DFT results

r²SCAN gives Ga3Ru4B2 [P4/mmm] an imaginary part of the interband dielectric function at 3 eV of 15 and an imaginary part of the interband dielectric function at 5 eV of 11. r2SCAN+rVV10 shifted to the HSE06 gap predicts that C18H15NO5 [Cc] has an index of refraction for c-polarized light (589 nm) of 1.64, a refractive index nb at 589 nm of 1.73 and a refractive index n at 589 nm for polarisation normal to (100) of 1.87. PBEsol+DMFT predicts that V [Im-3m] has a largest paramagnetic-state d-shell local moment at long times of 0.342 Bohr magnetons, a maximum equal-time d-shell moment of 1.931 Bohr magnetons and a quasiparticle mass enhancement of 1.359. r²SCAN predicts that Ir6MnRe [P4/mmm] has a ΔEf of -0.24 eV per atom. r2SCAN+rVV10 predicts that AlTa2Te4 [P21/c] has a DOS(EF) of 0.41 per eV per atom. r²SCAN predicts that Pd7Al2Sn [I4/mmm] has an unscreened plasma energy of the conduction electrons of 4.48 eV, a smallest eigenvalue of the unscreened plasma frequency tensor of 4.23 eV, a −ε1/ε2 at 633 nm of 0.38, an absorptance averaged over the solar spectrum in the opaque limit of 35 %, a daylight transmittance of a 10 nm film of 26 % and a hyperbolic bandwidth of 0.00 eV. r2SCAN with HSE06 band edges predicts that a missing arsenic atom in SrZn2As2O8 [P2_1/c] (Wyck. 4e, frac. coords [0.45, 0.7, 0.06]) has a no. of unpaired e⁻ (charge +3) of 0.00, a no. of unpaired e⁻ (charge +2) of 1, a no. of unpaired e⁻ (charge +1) of 0.00, a no. of unpaired e⁻ (charge 0) of 1, a no. of unpaired e⁻ (charge -1) of 0.00 and a no. of unpaired e⁻ (charge -2) of 1. r²SCAN gives Y4CGa2 [I4/mmm] a bulk modulus B0 of 69 GPa. PBEsol predicts that Ga2Al2PAs3 [Fmm2] (+1.5% biaxial strain in the (001) plane, other dimensions held) (remark: doubtful) has a direction-averaged optical dielectric constant of 11.25 and a mean long-wavelength refractive index of 3.354. r²SCAN gives Ni5Mo [P-62m] a Curie temperature TC of 25 K, a magnetic transition temperature from mean-field theory (MFT) of 32 K, a θCW of 32 K and an energy width of the spin-wave spectrum of 115 meV. r2SCAN+U gives PuMnLiO6 [P-31c] a total magnetic moment per atom of 0.44 μ_B/atom. rSCAN gives potarite (HgPd) [P4/mmm] (shear strain of +3% between the [100] and [001] directions) a mean density of states in a window of roughly ±0.2 eV centred on EF of 0.262 states/eV per atom and a mean Fermi velocity ⟨vF⟩ of 10.16 10⁵ m/s. r²SCAN predicts that RuCoSc2 [Fm-3m] has an imaginary part of the interband dielectric function at 3 eV of 12 and an imaginary part of the interband dielectric function at 5 eV of 12. SevenNet-l3i5 (machine-learned potential) gives Cd2SnSiSb4 [I-4] a bulk modulus B0 of 38 GPa. the study of a defect (r2SCAN+rVV10, against HSE06's band edges, with one trapped carrier's self-interaction removed) gives P on S's site in GeS2 [I-4] a ΔEf of the defect at midgap under optimal growth conditions for its formation of 1.07 eV. r²SCAN predicts that SiO2 (silicon dioxide) [I4/mmm] has a me* in the ab plane of 0.65 m0 and an electron effective mass me* along the c direction of 0.60 m0. In the lab, SiO2 (amorphous) shows an electron mass of 0.5 m_e (film, tunnelling effective mass, thermally grown thin oxide, Fowler-Nordheim tunnelling). r²SCAN gives RhPtIn [P63/mmc] a Vzz at the Rh nucleus of 5.39 ×10²¹ V/m², an asymmetry parameter η of the Rh EFG tensor of 0.00, a Vzz at the In nucleus of 3.91 ×10²¹ V/m², an asymmetry parameter η of the In EFG tensor of 0.00, a magnitude of CQ(In) of 73.0 MHz and a highest-frequency In NQR line of 12.2 MHz. HSE06 predicts that LiMgTeI [R3m] has a theoretical energy band gap of 3.62 eV. r²SCAN predicts that TiVCr2N4 [Pm] has a total magnetic moment per atom of 0.87 μ_B/atom. r²SCAN predicts that Zn3La2Si [Fmmm] has a C11 of 76.9 GPa, a C12 of 50.7 GPa, a C13 of 49.1 GPa, a C22 of 143 GPa, a C23 of 33.9 GPa and a C33 of 145 GPa. r2SCAN+U gives MnO2 (manganese dioxide) [I4/m] (evaluated at temperature T = 600 K) a κph ∥ a of 14 W/(m K), a κL,b of 14 W/(m K) and a lattice thermal conductivity along [001] of 44 W/(m K). r²SCAN predicts that tin-119 Mössbauer spectra of MgSnS3O12 [R3c] has a Sn isomer shift relative to CaSnO3 or SnO2 of -0.32 mm/s, a ΔEQ(Sn) of -0.08 mm/s, a Vzz at the Sn nucleus of 0.93 ×10²¹ V/m² and an asymmetry parameter η of the Sn EFG tensor of 0.00. r²SCAN gives OsSc3O [Cmcm] a CIELAB lightness L* of 73, a CIELAB a* of 0.00, a yellowness (b*) of -3 and a CIELAB chroma of 3. r2SCAN+rVV10 gives BiY6Te5 [C2/m] a Vzz at the Bi nucleus of 1.61 ×10²¹ V/m², an asymmetry parameter η of the Bi EFG tensor of 0.33, a magnitude of CQ(Bi) of 16.5 MHz and a highest-frequency Bi NQR line of 2.72 MHz.